Calculated properties

Calculations on MgHfO3 [Cmcm] with MACE-MPA-0 (machine-learned potential) yield a cell volume V (20 atoms) of 226.1 Å³.

With r2SCAN meta-GGA, we obtain for tetragonal SnRh₂La₅ [I4/mcm, #140] a cell volume V (Z = 4) of 932.5 Å³.

Calculations on tetragonal ScY₄S₄ [I4/m, #87] with r2SCAN meta-GGA yield a cell volume V (Z = 2) of 397.8 Å³.

Calculations on cubic W₃Sr₄S₇ [Fm-3m, #225] with r2SCAN meta-GGA yield a cell volume V of 2689 Å³ and a number of atoms in the cell of 112.

With DFT (PBEsol), we obtain for Ti2RuNiSb2 [I-42d] a cell volume V of 426.9 Å³ and a number of atoms in the cell of 24.

With r²SCAN+rVV10, we obtain for InNpBr4 [C2/c] a cell volume V of 860.9 Å³ and a number of formula units Z of 4.

With LAK, we obtain for orthorhombic SnSi₂ [Imm2, #44] a cell volume V (Z = 4) of 304.6 Å³.

With AM05, we obtain for tetragonal Ca₂BaPSb [P4mm, #99] a cell volume V (5 atoms) of 187.0 Å³.

With r2SCAN meta-GGA, we obtain for orthorhombic tricobalt boride [Cmcm, #63] a cell volume V of 147.0 Å³, a number of atoms in the cell of 16 and a volume per atom of 9.190 Å³.

Calculations on orthorhombic quicksilver [Cmmm, #65] with r2SCAN meta-GGA yield a cell volume V (2 atoms) of 52.72 Å³ and a volume per atom of 26.36 Å³.

Calculations on rhombohedral TlAu₃Rb₂As₂ [R-3m, #166] with r²SCAN+rVV10 yield a cell volume V (hexagonal axes, 24 atoms) of 673.4 Å³.

Calculations on trigonal Pd₂ZrLaSb₂ [P-3m1, #164] with r2SCAN meta-GGA yield a cell volume V (6 atoms) of 136.0 Å³.

Calculations on cubic InLi [Fd-3m, #227] with r2SCAN meta-GGA yield a cell volume V (16 atoms) of 318.1 Å³.

Calculations on Nowotny–Juza lithium zinc phosphide with r²SCAN+D3 yield a cell volume V of 181.2 Å³, a number of atoms in the cell of 12 and a volume per atom of 15.10 Å³.

With r²SCAN+D3(BJ), we obtain for Cd2HgSe3 [P3m1] a cell volume V (Z = 1) of 171.7 Å³.

Calculations on Nb2Co5NiAl4 [I4/mmm] with OFR2 yield a cell volume V of 289.5 Å³ and a number of formula units Z of 2.

With r2SCAN meta-GGA, we obtain for VGe2 [I4/mmm] a cell volume V of 86.86 Å³ and a number of formula units Z of 2.

Calculations on full-Heusler AlAu₂Sc with r2SCAN meta-GGA yield a cell volume V of 281.0 Å³ and a number of atoms in the cell of 16.

With r2SCAN meta-GGA, we obtain for monoclinic IrSnSr₂O₆ [P2₁/c, #14] a cell volume V of 256.6 Å³, a number of atoms in the cell of 20 and a volume per atom of 12.83 Å³.

With DFT (PBE), we obtain for tetragonal zinc antimonate [P4₂/mnm, #136] a cell volume V (18 atoms) of 212.8 Å³.

Calculations on orthorhombic ZnGe₂P₂ [F222, #22] with r²SCAN+rVV10 yield a cell volume V of 2435 Å³ and a number of formula units Z of 24.

With SCAN+rVV10, we obtain for trigonal V₂Na₂MgBaO₈ [P-3, #147] a cell volume V of 182.5 Å³ and a number of formula units Z of 1.

Calculations on rhombohedral copper aluminium ditelluride [R3m, #160] with r2SCAN meta-GGA yield a cell volume V (hexagonal axes, 12 atoms) of 330.5 Å³ and a volume per atom of 27.54 Å³.

With DFT (PBE), we obtain for triclinic Li₂B₃H₁₁ [P1, #1] a cell volume V of 140.8 Å³ and a number of atoms in the cell of 16.

With SevenNet-l3i5 (machine-learned potential), we obtain for orthorhombic NbWVTiO₈ [Pmmm, #47] (remark: doubtful: it relaxed to a cell whose proportions differ from the given one's by over 8%) a cell volume V (12 atoms) of 138.7 Å³.

With r²SCAN+rVV10, we obtain for CuSn2Zn3O6 [P4mm] a cell volume V (Z = 1) of 174.4 Å³ and a volume per atom of 14.53 Å³.

Calculations on orthorhombic NiPtSi₂ [Pmn2₁, #31] with CHGNet 0.3.0 (machine-learned potential) yield a cell volume V (8 atoms) of 110.9 Å³.

With r2SCAN meta-GGA, we obtain for trigonal Rh₂H₃ [P-3m1, #164] a cell volume V of 36.50 Å³, a number of atoms in the cell of 5 and a volume per atom of 7.300 Å³.

With r2SCAN meta-GGA, we obtain for monoclinic In₂Ga₃N₄Sb [Cm, #8] a cell volume V (Z = 2) of 314.3 Å³ and a volume per atom of 15.72 Å³.

With DFT-LDA, we obtain for TiWN2 [P-6m2] a cell volume V (4 atoms) of 38.12 Å³.

Calculations on cubic SnCoCu₂ [F-43m, #216] with SevenNet-0 (machine-learned potential) yield a cell volume V of 220.2 Å³ and a number of atoms in the cell of 16.

With DFT (PBE), we obtain for Li3Ag [Fm-3m] a cell volume V (16 atoms) of 261.0 Å³ and a volume per atom of 16.31 Å³.